{"formula": "TiSnO4", "sg": "Cmmm", "case": "holes", "xc": "HSE06 + SOC", "900 K Seebeck coefficient when doped to 1e+18 carriers per cubic centimeter [μV/K]": 709, "900 K Seebeck coefficient when doped to 1e+19 carriers per cubic centimeter [μV/K]": 512, "900 K Seebeck coefficient when doped to 1e+20 carriers per cubic centimeter [μV/K]": 316, "900 K Seebeck coefficient when doped to 1e+21 carriers per cubic centimeter [μV/K]": 145}